Simulation summary

Calculations on Li3NbS2Se2 in Cc, no. 9 (Cc order with 67% unlike pairs) with PBEsol (remark: doubtful: a label or description may not fit the structure that was computed) yield a ΔE relative to the Cmm2 configuration of 0.730 meV/atom.